{"formula": "bismuth tetroxide (BiO2)", "sg": "C2/c", "case": "(111) facet", "xc": "r2SCAN+rVV10", "remark": "may be polar", "surface formation energy [J/m2]": 1.11}
{"formula": "Hf4CN(001) slab", "sg": "Imma", "xc": "r2SCAN", "surface formation energy [J/m2]": 1.89}
{"formula": "Sr4CoO6(11-20) slab", "sg": "R-3c", "case": "no spin", "xc": "r2SCAN+rVV10", "surface formation energy [J/m2]": 1.13}
{"formula": "Ba2Nb5O9(201) slab", "sg": "P4/mmm", "xc": "r2SCAN", "surface formation energy [J/m2]": 1.47}
{"formula": "Ca7Bi3O2(010) slab", "sg": "Cmmm", "xc": "r2SCAN+rVV10", "surface formation energy [J/m2]": 0.30}
{"formula": "CaHfSi2O7(001) slab", "sg": "C2", "case": "outermost layer a half-occupied layer of O, subsurface Si", "xc": "r2SCAN", "surface formation energy [J/m2]": 1.90}
{"formula": "BaHfN2(101) slab", "sg": "P4/nmm", "case": "outermost layer Ba, subsurface N", "xc": "r2SCAN", "surface formation energy [J/m2]": 1.23}
{"formula": "Ti2Ni(110) slab", "sg": "Fd-3m", "xc": "r2SCAN", "surface formation energy [J/m2]": 2.18}
{"formula": "diopside-type CaMgGe2O6(110) slab", "case": "outermost layer O, subsurface Ca", "xc": "r2SCAN", "surface formation energy [J/m2]": 0.82}
{"formula": "Ag3AsSe4(010) slab", "sg": "Pmn2_1", "xc": "r2SCAN+rVV10", "surface formation energy [J/m2]": 0.27}
{"formula": "rhombohedral iron(III) sulfate(0001) slab", "case": "outermost layer Fe, subsurface 3 O", "xc": "r2SCAN+U", "surface formation energy [J/m2]": 0.86}
{"formula": "Ni6Zn2C(111) slab", "sg": "Fm-3m", "case": "16.6 Å film", "xc": "HSE06", "remark": "doubtful: it includes the strain energy of another functional's geometry", "surface formation energy [J/m2]": 2.09}
{"formula": "Sc4HfNi5(110) slab", "sg": "P4/mmm", "case": "8.8 Å film", "xc": "r2SCAN", "surface formation energy [J/m2]": 1.46}
{"formula": "Ag2Zn2ThSiO4(AsO4)2(010) slab", "sg": "C2/c", "xc": "r2SCAN", "surface formation energy [J/m2]": 0.54}
{"formula": "Ru3PtGa4", "sg": "R-3m", "case": "(10-10) surface, 6.1 Å film", "xc": "GAM", "remark": "doubtful: it includes the strain energy of another functional's geometry", "surface formation energy [J/m2]": 2.25}
{"formula": "Mg4CuZn", "sg": "I422", "case": "(100) surface, 13.1 Å film", "xc": "PET-MAD-S 1.6 (machine-learned potential)", "surface formation energy [J/m2]": 1.09}
{"formula": "Tm5Co2Au(103) slab", "sg": "I4/mcm", "xc": "r2SCAN", "surface formation energy [J/m2]": 1.24}
{"formula": "Sc5SnTe5(100) slab", "sg": "C2/m", "case": "6.1 Å film", "xc": "r2SCAN", "surface formation energy [J/m2]": 1.08}
{"formula": "GdAu3O6(10-11) slab", "sg": "R-3", "xc": "r2SCAN", "surface formation energy [J/m2]": 1.14}
{"formula": "lithium orthotantalate (Li3TaO4)", "sg": "I-43m", "case": "(100) facet", "xc": "r2SCAN", "surface formation energy [J/m2]": 0.75}
{"formula": "Sm11Rh4Hg9(010) slab", "sg": "Cmmm", "xc": "r2SCAN", "surface formation energy [J/m2]": 1.00}
{"formula": "TmRuZn", "sg": "Pnma", "case": "(101) surface", "xc": "r2SCAN", "surface formation energy [J/m2]": 1.54}
{"formula": "SrGa2B2O7(110) slab", "sg": "Cmcm", "xc": "r2SCAN", "surface formation energy [J/m2]": 1.00}
{"formula": "Co3RhSn4(10-10) slab", "sg": "P-62m", "xc": "r2SCAN", "surface formation energy [J/m2]": 1.28}
{"formula": "LiMg4Cd2Ga(001) slab", "sg": "I4/mcm", "xc": "r2SCAN", "surface formation energy [J/m2]": 0.67}
{"formula": "Rb3ReO5(110) slab", "sg": "P2_1/c", "xc": "r2SCAN", "remark": "perhaps lowered by a distortion", "surface formation energy [J/m2]": 0.22}
{"formula": "Ba3HfSnSe4S3(10-10) slab", "sg": "P6_3", "xc": "r2SCAN+rVV10", "surface formation energy [J/m2]": 0.59}
{"formula": "MgZn3O4", "sg": "Pmn21", "case": "(210) surface", "xc": "r2SCAN", "surface formation energy [J/m2]": 1.20}
{"formula": "TaRu2(001) slab", "sg": "I4_1/amd", "case": "6.0 Å film", "xc": "BEEF-vdW", "remark": "doubtful: it includes the strain energy of another functional's geometry", "surface formation energy [J/m2]": 2.79}
{"formula": "Sc3Pd2(100) slab", "sg": "P4/mbm", "case": "3.6 Å film", "xc": "LDA", "remark": "doubtful: it includes the strain energy of another functional's geometry", "surface formation energy [J/m2]": 1.65}
{"formula": "ScRhZn4", "sg": "F-43m", "case": "(110) surface, ending in half a plane of Zn over ScRhZn2", "xc": "r2SCAN", "surface formation energy [J/m2]": 1.69}
{"formula": "Pd20Te7(3-2-12) slab", "sg": "R-3", "xc": "r2SCAN+rVV10", "surface formation energy [J/m2]": 1.17}